Simulation summary

Formula & Symmetry & Case & Theory & Sommerfeld coefficient [mJ/(mol K²)] & expt. \\
\hline
TiTaNb & P3m1 & - & PBEsol+DMFT & 11.298 & - \\
Ni$_5$Al$_4$Si & P4/mmm & - & PBEsol+DMFT & 8.66 & - \\
Co$_3$Cu$_3$Sn$_2$ & Pmmm & +1% uniaxial strain along [010] & PBEsol+DMFT & 41.064 & - \\
Cr$_2$MoVN$_4$ & P3m1 & - & PBEsol+DMFT & 15.392 & - \\
NbTaSi$_2$C$_4$ & P3m1 & - & PBEsol+DMFT & 7.048 & - \\
Hf5MnRh4 & P4/mmm & (101) surface, 9.4 Å film & PBEsol+DMFT & 26.31 & - \\
VRh & Pm-3m & on the lattice of VCo & PBEsol+DMFT & 18.866 & - \\
YRu$_3$AlSn & P6$_3$/mmc & +3.6% biaxial strain in the (0001) plane & PBEsol+DMFT & 24.900 & - \\
TiRhCu2Al8 & P422 & - & PBEsol+DMFT & 17.45 & - \\
V3S2Te4 & P3m1 & on the lattice of Nb3S2Te4 & PBEsol+DMFT & 50.256 & - \\
ThCr2Si2-type SrCo2Si2 & I4/mmm & - & PBEsol+DMFT & 5.480 & - \\
Ti4O5 & I4/m & (001) surface, 4.1 Å film & PBEsol+DMFT & 10.242 & - \\
YMnFeAl2C & Pmmm & - & PBEsol+DMFT & 17.472 & - \\
WRuAl & I4mm & - & PBEsol+DMFT & 3.375 & - \\
V3PtS7Te & R3m & - & PBEsol+DMFT & 83.20 & - \\
FeSi (iron monosilicide) & P2$_1$/c & +0.8% uniaxial strain along [100] & PBEsol+DMFT & 9.198 & FeSi (cubic, P213): Sommerfeld coefficient 5.1 mJ/(mol K²) (linear term below 0.1 K, from defect-induced carriers) \\